Crystal  Space group  System  Theory  Remark  Result
MoLa2CaO6  P2_1/c  -  r2SCAN+U  -  mean Bader basin volume (Ca) 10.8 Å³; mean Bader basin volume (La) 18.5 Å³; mean Bader basin volume (Mo) 10.4 Å³; mean Bader basin volume (O) 13.7 Å³
LaYCrN4  P21/m  -  r2SCAN + spin-orbit coupling  -  valence spin splitting 0.00 meV; valence spin splitting coefficient α 0.00 eV Å; conduction spin splitting 0.00 meV; conduction spin splitting coefficient α 0.00 eV Å
amorphous Fe45Co18Nb11B26 alloy (at.%)  -  -  r2SCAN  a learned potential made the glass  density 7.61 g/cm³
VCr2S4  Pbam  -  r2SCAN  -  formation energy -1.09 eV/atom
MnNi7  P4/mmm  -  r2SCAN  -  largest atomic moment 3.54 μB; magnetisation 1.15 T; size of the spin polarisation at Fermi level 73 %; lead of parallel spins over the best other order 35 meV per magnetic atom
C11H4F3NS  P-1  -  r2SCAN+rVV10  -  distance to the next valence band 0.06 eV
NiCo3Mn4 (100) surface  I4/mmm  10.0 Å slab  PBEsol  -  density of states within about 0.2 eV of the Fermi level 1.164 states/eV per atom; spin polarisation near the Fermi level 36.70 %; largest spin moment on one atom 3.363 μB
Ag4LiF7  P1  -  r2SCAN  -  mean Bader charge (Li) 0.92 e; mean Bader charge (Ag) 1.01 e; mean Bader charge (F) -0.71 e
GaTl2La3  P-3m1  -  PBEsol  -  volume 28.7 Å³/atom
Ag2Pd6BAs  R-3  -  r2SCAN  -  states at the Fermi level per eV per atom of its element (Pd 4d) 0.21; states at the Fermi level per eV per atom of its element (Ag 4d) 0.041; states at the Fermi level per eV per atom of its element (B 2p) 0.22; states at the Fermi level per eV per atom of its element (As 4s) 0.050; states at the Fermi level per eV per atom of its element (As 4p) 0.43
TiGeMoO6  P-31c  T = 600 K  r2SCAN+U  -  lattice thermal conductivity within one 100 nm grain (a) 3.9 W/(m K); lattice thermal conductivity within one 100 nm grain (b) 3.9 W/(m K); lattice thermal conductivity within one 100 nm grain (c) 4.0 W/(m K)
V2Mn2Se3S3  Pm  -  PBEsol  -  volume 16.2 Å³/atom
TiZr3As2  Immm  -  r2SCAN  -  magnetic moment 0.00 μB/atom
interface of In0.3125Ga0.6875As0.3125P0.3125Sb0.375 with GaAs1−xSbx (x = 0.75) on InP(001)  -  -  HSE06 + spin-orbit coupling  -  electron barrier from the first layer into the second 0.242 eV; hole barrier from the first layer into the second -0.360 eV; calculated first layer's gap 0.752 eV; calculated second layer's gap 0.634 eV
Cs2NaBrF6  I4/mmm  -  r2SCAN  -  distance to the next valence band 0.00 eV
Ba3Mn2O5  Immm  on the lattice of Ba3Cu2O5  r2SCAN  without LO-TO splitting  highest zone-center phonon 532 cm-1